Simulation summary

crystal  space group  case  method  remark  result
SrZnSn  P63/mmc, hexagonal  -  HSE06 + spin-orbit coupling  -  undoped thermopower at room temperature with ∇T along a -14 μV K⁻¹; undoped thermopower at 600 K with ∇T along a -10 μV K⁻¹; undoped thermopower at 900 K with ∇T along a -2 μV K⁻¹; undoped c-axis Seebeck coefficient at room temperature -95 μV K⁻¹; undoped c-axis Seebeck coefficient at 600 K -110 μV K⁻¹; undoped c-axis Seebeck coefficient at 900 K -116 μV K⁻¹
Ti3VCo2  P4/mmm, tetragonal  -  r2SCAN meta-GGA  -  average atomic basin volume of titanium from Bader analysis 10.9 Å³; average atomic basin volume of vanadium from Bader analysis 16.8 Å³; average atomic basin volume of cobalt from Bader analysis 17.2 Å³
ZrPd6Pt  P4/mmm, tetragonal  -  r2SCAN meta-GGA  -  elastic constant C11 311 GPa; elastic constant C12 99.5 GPa; elastic constant C13 168 GPa; elastic constant C33 246 GPa; elastic constant C44 86.9 GPa; elastic constant C66 34.9 GPa
LaPd2Bi2  P4/nmm, tetragonal  -  r2SCAN+rVV10  -  density of electronic states at εF 0.42 per eV per atom
Pd4B  I41/amd, tetragonal  -  r2SCAN meta-GGA  -  Pd–B nearest-neighbor distance 2.02 Å
Hf2CAs  P63/mmc, hexagonal  -  r2SCAN meta-GGA  -  Im ε_inter at ħω = 0.5 eV 17; Im ε_inter at ħω = 0.75 eV 7.4; Im ε_inter at ħω = 1 eV 7.0; Im ε_inter at ħω = 1.25 eV 7.8; Im ε_inter at ħω = 1.5 eV 8.3; Im ε_inter at ħω = 2 eV 14
Ir5Si3  R-3m, rhombohedral  -  r2SCAN meta-GGA  -  computed E_gap 0.00 eV
Se54As23Sb23 glass  -  -  r2SCAN+rVV10  a learned potential made the glass  dens. 4.93 g/cm^3
thallium(I) selenide  P-3m1, trigonal  -  LDA (VWN)  -  density of states within about 0.2 eV of the Fermi energy 0.070 states/eV per atom
YScPd2Al4  Amm2, orthorhombic  -  r2SCAN meta-GGA  -  Im ε_inter at ħω = 3 eV 10; Im ε_inter at ħω = 5 eV 9.8
Ba2MgAs2  Cmc21, orthorhombic  (010) surface, top layer Ba, then As, from the bulk band edges  r2SCAN+rVV10  -  E_vac − E_VBM 2.99 eV
Co3Al2B2  Cmmm, orthorhombic  -  r2SCAN meta-GGA  -  compression modulus 205 GPa
Ce3InS6  P21212, orthorhombic  -  r2SCAN shifted to the HSE06 gap  -  na(589 nm) 2.60; n (E ∥ b, λ = 589 nm) 2.77; refractive index along the c axis at 589 nm 2.73
R-3m RbYS2(0001) on P-3m1 BaMg2Bi2(0001)  -  -  r2SCAN+rVV10 with HSE06 band edges  -  CBO (RbYS2 relative to BaMg2Bi2) 2.80 eV
Zr3Fe2Ge4  C2/m, monoclinic  -  r2SCAN meta-GGA  -  logarithmic derivative of the magnetic moment with respect to volume 1.72; bulk modulus under hydrostatic loading 129 GPa
Hf12N13  R-3  (10-11) surface  r2SCAN meta-GGA  -  surface energy per unit area 2.09 J/m²